Crystal & Space group & Method & Result \\
\hline
LaY2H6 & I4/mmm & r2SCAN, harmonic, at constant volume & r2SCAN harmonic phonon heat capacity at 298 K 103.5 J/(mol K) \\
TaMoW2B2 & Cmmm & PBEsol+DMFT & electronic specific heat coefficient 6.936 mJ/(mol K²) \\